Calculated properties

compound	symmetry	system	method	remark	result
a-AlNO (atomic ratio Al:N:O = 42.9:14.3:42.9)	-	Ni replacing Al, mean across sites	HSE06	this method failed its lab check in oxides; a learned potential made the glass	defect U_eff, charge state -1 2.80 eV
orthorhombic Zn$_5$Au$_5$Ca$_2$	Pmmm, #47	-	r²SCAN	-	interband imaginary permittivity ε″ at 3 eV 4.7; interband imaginary permittivity ε″ at 5 eV 6.1
tetragonal ordered Sr$_{0.5}$Ca$_{0.5}$FeAsF	P4mm, #99	-	r²SCAN	-	avg. Bader charge (Sr) 1.58 e; avg. Bader charge (Ca) 1.60 e; avg. Bader charge (Fe) 0.50 e; avg. Bader charge (As) -1.23 e; avg. Bader charge (F) -0.86 e
tetragonal Zn$_7$Cd$_8$HfSi$_{16}$P$_{32}$	I$\bar{4}$, #82	-	r²SCAN	-	net magnetization 0.03 μB per atom
orthorhombic CrNb$_5$Ta$_2$	Pbam, #55	-	r²SCAN	-	net magnetization 0.00 μB per atom
CdC5ONH5Cl2	C2/c	-	r2SCAN+rVV10	-	EFG tensor eigenvalue V$_{zz}$ for N -3.85 ×10²¹ V/m²; EFG asymmetry parameter η at the N site 0.32; magnitude of C$_Q$(N) 1.90 MHz; maximum nitrogen nuclear quadrupole resonance (NQR) frequency 1.58 MHz; EFG tensor eigenvalue V$_{zz}$ for Cd -3.78 ×10²¹ V/m²; EFG asymmetry parameter η at the Cd site 0.85
monoclinic AuCuTl$_2$Ge$_2$Te$_6$	C2/c, #15	-	HSE06	-	calculated smallest direct gap 0.76 eV
θ-tantalum mononitride	-	600 K	r²SCAN	-	cutoff frequency for 50% of the phonon heat transport 170 cm^-1; cutoff frequency for 90% of the phonon heat transport 222 cm^-1
T-yttrium orthotantalate	I4$_1$/a, #88	Y vacancy, in the growth environment that most promotes this defect	r2SCAN with HSE06 band edges	further charges may be stable	charge-state -3 formation energy (E$_F$ at the VB maximum) 9.99 eV
tetragonal Zr$_5$Te$_4$	I4/m, #87	-	r²SCAN	-	average on-site force constant of Zr 140 N/m; average on-site force constant of Te 130 N/m
monoclinic BiTi$_3$	P2$_1$/m, #11	-	r²SCAN	-	EFG tensor eigenvalue V$_{zz}$ for Bi 8.61 ×10²¹ V/m²; EFG asymmetry parameter η at the Bi site 0.09; magnitude of C$_Q$(Bi) 87.8 MHz; maximum bismuth nuclear quadrupole resonance (NQR) frequency 14.6 MHz
hexagonal ZnCuIr$_2$Ba$_4$	P$\bar{6}$m2, #187	-	r2SCAN+rVV10	-	nearest-neighbour bond length d(Ir–Cu) 2.53 Å; nearest-neighbour bond length d(Ir–Zn) 2.53 Å; nearest-neighbour bond length d(Ba–Ir) 3.23 Å
K2NiF4-type C2S	-	at 8 gigapascals	GLLB-SC	-	electron effective mass m* 0.67 m_0
monoclinic ordered Sr$_{1.5}$Ca$_{1.5}$Pb$_5$	C2, #5	-	HSE06	-	ΔE$_f$ -0.46 eV/atom
GdOI	P4/nmm	155Gd Mössbauer spectrum	r2SCAN+rVV10	-	isomer shift δ at the Gd site referred to a source embedded in SmPd$_3$ 0.53 mm/s; Gd quadrupole coupling constant 6.87 mm/s; EFG tensor eigenvalue V$_{zz}$ for Gd 15.6 ×10²¹ V/m²; EFG asymmetry parameter η at the Gd site 0.00
Ra2CuO2Br	R-3m	-	r2SCAN + SOC	-	r2SCAN band gap with spin-orbit coupling 2.29 eV
tetragonal ScPdTeO$_6$	P4$_2$nm, #102	-	HSE06	-	largest absolute integrated magnetization in any Pd atomic sphere 0.59 μB; largest absolute integrated magnetization in any O atomic sphere 0.10 μB
monoclinic K$_2$Mo$_2$O$_5$(C$_2$O$_4$)$_2$·2H$_2$O	P2$_1$/c, #14	-	r2SCAN+U+rVV10	-	electron effective mass m* 24.00 m_0
monoclinic BiAgBaTe$_3$	P2$_1$/m, #11	-	r2SCAN+rVV10	-	electron effective mass m* 0.29 m_0
orthorhombic KInBr$_4$ (potassium tetrabromoindate)	Pnna, #52	-	r2SCAN+rVV10	-	DOS effective mass m$_d$* of the conduction band 0.45 m_0; effective density of states in the conduction band at room temperature 7.5e+18 cm^-3; energy of the next conduction band above the lowest one 0.26 eV; m$_h$ 6.4 m_0; valence band DOS mass 6.5 m_0; effective density of states at the valence band edge at room temperature 4.2e+20 cm^-3
hexagonal Ga$_3$In$_3$AuGe$_2$	P$\bar{6}$2m, #189	-	r²SCAN	-	ω$_p$ 6.13 eV; RMS Fermi velocity 9.27 ×10⁵ m/s; product of electrical resistivity ρ and carrier mean free path λ 13.1 ×10⁻¹⁶ Ω m²; ħω_p,min 5.90 eV; largest principal value of ω$_p$ 6.57 eV; figure of merit ρλ along the optimal transport axis 11.7 ×10⁻¹⁶ Ω m²
C54 titanium digermanide	-	-	r²SCAN	-	color coordinate L* 77; CIELAB a* 0.00; b* -3; C* 3
orthorhombic Fe$_4$YSi$_2$	Pnnm, #58	-	r²SCAN	metallic, and in good metals electrons carry most of the heat	K/μ 1.78; longitudinal speed of sound 6.20 km/s; transverse sound velocity 3.51 km/s; average sound velocity 3.91 km/s; θ$_D$ 480 K; κ$_{ph}$,min 1.3 W/(m K)
K4BN2Cl	Cmmm	no spin	r²SCAN	-	atomic volume 22.6 Å³ per atom